DFT results

Mo3Ag in Pm-3m | DFT (r2SCAN) | lowest optical phonon frequency at Γ (imaginary shown as negative): 157.6 cm^-1 | EPC constant λ: 0.491 | electron mean free path at 300 K: 7.016 nm